{"compound": "orthorhombic Sr₃Pd₂Ag₃", "space_group": "Cmcm", "method": "DFT-r2SCAN", "mean Bader basin volume (Sr) [Å³]": 20.6, "mean Bader basin volume (Pd) [Å³]": 28.6, "mean Bader basin volume (Ag) [Å³]": 29.1}
{"compound": "monoclinic Ti₃Pt₇", "space_group": "C2/m", "method": "DFT-r2SCAN", "mean Bader basin volume (Ti) [Å³]": 8.9, "mean Bader basin volume (Pt) [Å³]": 17.8}
{"compound": "monoclinic Y₃Ir₂Ge₄", "space_group": "C2/m", "method": "DFT-r2SCAN", "mean Bader basin volume (Y) [Å³]": 15.0, "mean Bader basin volume (Ir) [Å³]": 25.6, "mean Bader basin volume (Ge) [Å³]": 20.9}
{"compound": "orthorhombic CsZnAuS₂", "space_group": "Cmme", "method": "r2SCAN+rVV10", "mean Bader basin volume (Cs) [Å³]": 35.8, "mean Bader basin volume (Zn) [Å³]": 12.7, "mean Bader basin volume (Au) [Å³]": 24.9, "mean Bader basin volume (S) [Å³]": 27.3}
{"compound": "orthorhombic FrFeTe₂", "space_group": "Immm", "method": "r2SCAN+rVV10", "mean Bader basin volume (Fr) [Å³]": 43.9, "mean Bader basin volume (Fe) [Å³]": 14.8, "mean Bader basin volume (Te) [Å³]": 47.5}
{"compound": "V2Fe3Si", "space_group": "P63/mmc", "method": "DFT-r2SCAN", "mean Bader basin volume (V) [Å³]": 10.7, "mean Bader basin volume (Fe) [Å³]": 12.4, "mean Bader basin volume (Si) [Å³]": 14.0}
{"compound": "trigonal ZnCrTeO₆", "space_group": "P3̄1c", "method": "DFT-r2SCAN", "mean Bader basin volume (Zn) [Å³]": 9.3, "mean Bader basin volume (Cr) [Å³]": 6.8, "mean Bader basin volume (Te) [Å³]": 8.5, "mean Bader basin volume (O) [Å³]": 12.1}
{"compound": "Sr2Ga3Sn", "space_group": "Fmmm", "method": "DFT-r2SCAN", "mean Bader basin volume (Sr) [Å³]": 21.2, "mean Bader basin volume (Ga) [Å³]": 27.8, "mean Bader basin volume (Sn) [Å³]": 37.2}
{"compound": "monoclinic CrPd₂Pt₈", "space_group": "C2/m", "method": "DFT-r2SCAN", "mean Bader basin volume (Cr) [Å³]": 9.2, "mean Bader basin volume (Pd) [Å³]": 14.0, "mean Bader basin volume (Pt) [Å³]": 16.0}
{"compound": "orthorhombic Pd₂As", "space_group": "Cmc2₁", "method": "DFT-r2SCAN", "mean Bader basin volume (Pd) [Å³]": 15.8, "mean Bader basin volume (As) [Å³]": 15.3}
{"compound": "Ba2AlTiTe5", "space_group": "Cmc21", "method": "r2SCAN+rVV10", "mean Bader basin volume (Ba) [Å³]": 28.1, "mean Bader basin volume (Al) [Å³]": 8.5, "mean Bader basin volume (Ti) [Å³]": 12.8, "mean Bader basin volume (Te) [Å³]": 45.0}
{"compound": "tetragonal KTlCdF₄", "space_group": "I4mm", "method": "DFT-r2SCAN", "mean Bader basin volume (K) [Å³]": 20.4, "mean Bader basin volume (Tl) [Å³]": 30.2, "mean Bader basin volume (Cd) [Å³]": 13.4, "mean Bader basin volume (F) [Å³]": 16.0}
{"compound": "rhombohedral Rb₂BaCr₂O₈", "space_group": "R3̄m", "method": "DFT-r2SCAN", "mean Bader basin volume (Rb) [Å³]": 23.3, "mean Bader basin volume (Ba) [Å³]": 24.3, "mean Bader basin volume (Cr) [Å³]": 7.1, "mean Bader basin volume (O) [Å³]": 16.4}
{"compound": "MnFeTe4", "space_group": "C2/m", "method": "r2SCAN+rVV10", "mean Bader basin volume (Mn) [Å³]": 12.3, "mean Bader basin volume (Fe) [Å³]": 12.4, "mean Bader basin volume (Te) [Å³]": 32.1}
{"compound": "monoclinic C₈H₇KS₂", "space_group": "P2₁/c", "method": "r2SCAN+rVV10", "mean Bader basin volume (K) [Å³]": 21.0, "mean Bader basin volume (C) [Å³]": 10.9, "mean Bader basin volume (H) [Å³]": 6.7, "mean Bader basin volume (S) [Å³]": 32.8}
{"compound": "tetragonal La₂MnIr₄Ga₃", "space_group": "P4̄m2", "method": "DFT-r2SCAN", "mean Bader basin volume (La) [Å³]": 20.6, "mean Bader basin volume (Mn) [Å³]": 12.7, "mean Bader basin volume (Ir) [Å³]": 23.8, "mean Bader basin volume (Ga) [Å³]": 13.4}
{"compound": "hexagonal Mn₅FeGe₃", "space_group": "P6₃/mcm", "method": "DFT-r2SCAN", "mean Bader basin volume (Mn) [Å³]": 11.8, "mean Bader basin volume (Fe) [Å³]": 12.6, "mean Bader basin volume (Ge) [Å³]": 17.6}
{"compound": "rhombohedral K₃Tl₅Br₈", "space_group": "R3̄m", "method": "r2SCAN+rVV10", "mean Bader basin volume (K) [Å³]": 21.8, "mean Bader basin volume (Tl) [Å³]": 33.2, "mean Bader basin volume (Br) [Å³]": 42.4}
{"compound": "orthorhombic FeSe₂O₅", "space_group": "Pbcn", "method": "r2SCAN+U", "mean Bader basin volume (Fe) [Å³]": 9.9, "mean Bader basin volume (Se) [Å³]": 14.4, "mean Bader basin volume (O) [Å³]": 14.5}
{"compound": "cubic YPd₁₂B₄", "space_group": "Im3̄", "method": "DFT-r2SCAN", "mean Bader basin volume (Y) [Å³]": 12.9, "mean Bader basin volume (Pd) [Å³]": 16.9, "mean Bader basin volume (B) [Å³]": 6.5}
{"compound": "monoclinic BaMo(PO₄)₂", "space_group": "C2/m", "method": "r2SCAN+U", "mean Bader basin volume (Ba) [Å³]": 25.2, "mean Bader basin volume (Mo) [Å³]": 10.5, "mean Bader basin volume (P) [Å³]": 2.8, "mean Bader basin volume (O) [Å³]": 15.7}
{"compound": "cubic CsNbN₂", "space_group": "Fd3̄m", "method": "DFT-r2SCAN", "mean Bader basin volume (Cs) [Å³]": 35.1, "mean Bader basin volume (Nb) [Å³]": 12.1, "mean Bader basin volume (N) [Å³]": 20.3}
{"compound": "WMnB", "space_group": "Pnma", "method": "DFT-r2SCAN", "mean Bader basin volume (W) [Å³]": 13.4, "mean Bader basin volume (Mn) [Å³]": 9.3, "mean Bader basin volume (B) [Å³]": 9.2}
{"compound": "AgSO3", "space_group": "P21/c", "method": "DFT-r2SCAN", "mean Bader basin volume (Ag) [Å³]": 20.2, "mean Bader basin volume (S) [Å³]": 5.4, "mean Bader basin volume (O) [Å³]": 16.0}
{"compound": "tetragonal BaCaAsF", "space_group": "P4/nmm", "method": "r2SCAN+rVV10", "mean Bader basin volume (Ba) [Å³]": 27.4, "mean Bader basin volume (Ca) [Å³]": 15.2, "mean Bader basin volume (As) [Å³]": 47.0, "mean Bader basin volume (F) [Å³]": 15.4}
{"compound": "hexagonal SrCa₂Ga₆", "space_group": "P6/mmm", "method": "DFT-r2SCAN", "mean Bader basin volume (Sr) [Å³]": 19.9, "mean Bader basin volume (Ca) [Å³]": 15.7, "mean Bader basin volume (Ga) [Å³]": 27.3}
{"compound": "Mn2AsO6", "space_group": "P321", "method": "r2SCAN+U", "mean Bader basin volume (Mn) [Å³]": 7.3, "mean Bader basin volume (As) [Å³]": 5.7, "mean Bader basin volume (O) [Å³]": 11.1}
{"compound": "orthorhombic Y₆RhAu₅", "space_group": "Immm", "method": "DFT-r2SCAN", "mean Bader basin volume (Y) [Å³]": 15.4, "mean Bader basin volume (Rh) [Å³]": 28.6, "mean Bader basin volume (Au) [Å³]": 29.9}
{"compound": "orthorhombic LaNi₂PN", "space_group": "Cmcm", "method": "DFT-r2SCAN", "mean Bader basin volume (La) [Å³]": 17.9, "mean Bader basin volume (Ni) [Å³]": 11.3, "mean Bader basin volume (P) [Å³]": 16.3, "mean Bader basin volume (N) [Å³]": 11.9}
{"compound": "orthorhombic Ca₂PtAu", "space_group": "Amm2", "method": "DFT-r2SCAN", "mean Bader basin volume (Ca) [Å³]": 14.1, "mean Bader basin volume (Pt) [Å³]": 34.4, "mean Bader basin volume (Au) [Å³]": 33.0}
{"compound": "triclinic RbSbBrF₃", "space_group": "P1̄", "method": "DFT-r2SCAN", "mean Bader basin volume (Rb) [Å³]": 26.8, "mean Bader basin volume (Sb) [Å³]": 19.1, "mean Bader basin volume (Br) [Å³]": 40.8, "mean Bader basin volume (F) [Å³]": 16.0}
{"compound": "monoclinic Y₄Fe₄Al", "space_group": "C2/m", "method": "DFT-r2SCAN", "mean Bader basin volume (Y) [Å³]": 17.8, "mean Bader basin volume (Fe) [Å³]": 24.8, "mean Bader basin volume (Al) [Å³]": 18.2}